Computed values

Ba$_{4}$C$_{2}$N$_{5}$ (space group C2/m) | r²SCAN+rVV10 | E$_{exf}$ per unit area: 55.9 meV/Å^2 | exfoliation energy without dispersion correction: 49.1 meV/Å^2